Calculated properties

DFT (r2SCAN) gives protoamphibole Mg$_7$Si$_8$O$_{22}$F$_2$ a Si 3p PDOS per atom integrated over occupied states of 0.9, a VBM-referenced center of mass of the occupied Si 3p partial DOS of -4.43 eV, an O 2p PDOS per atom integrated over occupied states of 5.3, a VBM-referenced center of mass of the occupied O 2p partial DOS of -2.59 eV, a F 2p PDOS per atom integrated over occupied states of 5.8 and a VBM-referenced center of mass of the occupied F 2p partial DOS of -3.35 eV.

DFT (r2SCAN) predicts that tetragonal Co$_5$VMg$_2$B$_2$ [P4/mbm] has a V 3d PDOS per atom integrated over occupied states of 3.9, an E$_F$-referenced center of mass of the occupied V 3d partial DOS of -2.59 eV, a Co 3d PDOS per atom integrated over occupied states of 8.0, an E$_F$-referenced center of mass of the occupied Co 3d partial DOS of -2.09 eV, a B 2p PDOS per atom integrated over occupied states of 2.9 and an E$_F$-referenced center of mass of the occupied B 2p partial DOS of -4.41 eV.

r2SCAN+rVV10 gives triclinic C$_{12}$H$_{16}$N$_2$O$_3$ [P$\bar{1}$] a C 2p PDOS per atom integrated over occupied states of 2.8, a VBM-referenced center of mass of the occupied C 2p partial DOS of -4.41 eV, a H 1s PDOS per atom integrated over occupied states of 0.7, a VBM-referenced center of mass of the occupied H 1s partial DOS of -5.10 eV, an O 2p PDOS per atom integrated over occupied states of 4.5 and a VBM-referenced center of mass of the occupied O 2p partial DOS of -3.40 eV.

DFT (r2SCAN) predicts that tetragonal Cr$_2$MoW [P4/mmm] has a W 5d PDOS per atom integrated over occupied states of 4.9, an E$_F$-referenced center of mass of the occupied W 5d partial DOS of -3.12 eV, a Mo 4d PDOS per atom integrated over occupied states of 5.2, an E$_F$-referenced center of mass of the occupied Mo 4d partial DOS of -2.99 eV, a Cr 3d PDOS per atom integrated over occupied states of 5.2 and an E$_F$-referenced center of mass of the occupied Cr 3d partial DOS of -2.32 eV.

r2SCAN+U predicts that monoclinic CsMoO$_8$P$_2$ [P2$_1$/c] has an O 2p PDOS per atom integrated over occupied states of 5.0 and a VBM-referenced center of mass of the occupied O 2p partial DOS of -3.73 eV.

r2SCAN+U predicts that FeSn2V3(PO4)6 [P1] has a V 3d PDOS per atom integrated over occupied states of 2.9, a VBM-referenced center of mass of the occupied V 3d partial DOS of -3.53 eV, a P 3p PDOS per atom integrated over occupied states of 1.0, a VBM-referenced center of mass of the occupied P 3p partial DOS of -6.60 eV, an O 2p PDOS per atom integrated over occupied states of 5.0 and a VBM-referenced center of mass of the occupied O 2p partial DOS of -4.40 eV.

DFT (r2SCAN) gives BiAl2S4 [P4/nnc] a Bi 6s PDOS per atom integrated over occupied states of 1.9, a VBM-referenced center of mass of the occupied Bi 6s partial DOS of -9.50 eV, a Bi 6p PDOS per atom integrated over occupied states of 2.4, an Al 3p PDOS per atom integrated over occupied states of 1.6, a S 3p PDOS per atom integrated over occupied states of 4.7 and a VBM-referenced center of mass of the occupied S 3p partial DOS of -2.21 eV.

DFT (r2SCAN) predicts that rhombohedral Al$_{12}$Ga$_6$Zn [R$\bar{3}$] has an Al 3p PDOS per atom integrated over occupied states of 2.0 and an E$_F$-referenced center of mass of the occupied Al 3p partial DOS of -4.28 eV.

DFT (r2SCAN) predicts that tetragonal AlGa$_{12}$Mg$_3$ [P4/mmm] has a Ga 4s PDOS per atom integrated over occupied states of 1.3, an E$_F$-referenced center of mass of the occupied Ga 4s partial DOS of -5.62 eV, a Ga 4p PDOS per atom integrated over occupied states of 2.1, an E$_F$-referenced center of mass of the occupied Ga 4p partial DOS of -4.11 eV, an Al 3p PDOS per atom integrated over occupied states of 1.8 and an E$_F$-referenced center of mass of the occupied Al 3p partial DOS of -5.09 eV.

r2SCAN+U predicts that monoclinic Ni$_3$SbP$_4$O$_{16}$ [Pm] has a Ni 3d PDOS per atom integrated over occupied states of 8.1, an E$_F$-referenced center of mass of the occupied Ni 3d partial DOS of -3.03 eV, a Sb 5s PDOS per atom integrated over occupied states of 0.7, an E$_F$-referenced center of mass of the occupied Sb 5s partial DOS of -11.19 eV, a Sb 5p PDOS per atom integrated over occupied states of 1.1 and an E$_F$-referenced center of mass of the occupied Sb 5p partial DOS of -7.77 eV.

DFT (r2SCAN) gives trigonal VMg$_2$Ac$_3$O$_9$ [P$\bar{3}$m1] an O 2p PDOS per atom integrated over occupied states of 4.9 and a VBM-referenced center of mass of the occupied O 2p partial DOS of -2.36 eV.

DFT (r2SCAN) predicts that C14 Laves phase Ag$_2$K has a K 3p PDOS per atom integrated over occupied states of 6.0, an E$_F$-referenced center of mass of the occupied K 3p partial DOS of -15.33 eV, an Ag 4d PDOS per atom integrated over occupied states of 9.9 and an E$_F$-referenced center of mass of the occupied Ag 4d partial DOS of -4.79 eV.